Calculated properties

Within r2SCAN+U+rVV10, FeAuI4 in I-4 is found to have an electron mass (in the ab plane) of 3.9 m_e and an electron mass (along c) of 24 m_e.
Electrons in RuP₃ in No. 2 was studied in HSE06 + spin-orbit coupling, where its highest power factor over relaxation time (300 K) equals 8.7 ×10¹⁰ W/(m K² s), its highest power factor over relaxation time (600 K) equals 21 ×10¹⁰ W/(m K² s) and its highest power factor over relaxation time (900 K) equals 28 ×10¹⁰ W/(m K² s).
CaLaAsSe in No. 160 was studied in HSE06, where its volume equals 28.3 Å³/atom.
CoPt₃ in No. 65 was studied in r2SCAN, where its elastic constant (C11) equals 380 GPa, its elastic constant (C12) equals 199 GPa, its elastic constant (C13) equals 145 GPa, its elastic constant (C22) equals 343 GPa, its elastic constant (C23) equals 203 GPa and its elastic constant (C33) equals 389 GPa.
Within r2SCAN, Li₃WN₃ in No. 160 is found to have a density of 5.83 g/cm³, an energy above competing phases of 129 meV/atom and a cohesive energy of 4.59 eV/atom.
Within PBEsol, Mg₂TiPN₄ in No. 42 is found to have a volume of 11.3 Å³/atom.
ThCr₂Si₂ in No. 139 was studied in r2SCAN + spin-orbit coupling, where its orbital moments (spins along c, Cr) equals -0.027 μB and its orbital moments (spins along a, Cr) equals -0.031 μB.
Within r2SCAN, the TiNb₂Ru₃ (101̄0) surface in No. 164 (15.2 Å film) (remark: doubtful: the cells may differ in a second way, such as a distortion that only some of them made, so their differences needn't come from the stated change) is found to have a density of states within about 0.2 eV of the Fermi level of 0.706 states/eV per atom.